First-principles data

L12 TiPt₃ (Pm3̄m, cubic), -1% uniaxial strain along [001]; PBEsol+DMFT; Sommerfeld coefficient γ: 3.044 mJ/(mol K²)
La₃CoSn (Pm3̄m, cubic), +0.8% biaxial strain in the (111) plane; PBEsol+DMFT; Sommerfeld coefficient γ: 9.525 mJ/(mol K²)
CoNiAl₆ (R3m, rhombohedral); PBEsol+DMFT; Sommerfeld coefficient γ: 21.072 mJ/(mol K²)
FeSn₄ (P4/mcc, tetragonal), +1.5% biaxial strain in the (001) plane; PBEsol+DMFT (remark: doubtful: the k-mesh, or the interpolation on it, may be too coarse); Sommerfeld coefficient γ: 8.115 mJ/(mol K²)
Ti₃RhMn₂ (P4/mmm, tetragonal); PBEsol+DMFT; Sommerfeld coefficient γ: 16.446 mJ/(mol K²)
Ni7Ge (P-6m2); PBEsol+DMFT; Sommerfeld coefficient γ: 91.36 mJ/(mol K²)
Hf₂Co₄Ga₃ (C2/m, monoclinic), (001) surface, 7.8 Å film; PBEsol+DMFT; Sommerfeld coefficient γ: 24.192 mJ/(mol K²)
TaCoNi (I4mm), (100) surface, 7.8 Å film; PBEsol+DMFT; Sommerfeld coefficient γ: 13.119 mJ/(mol K²)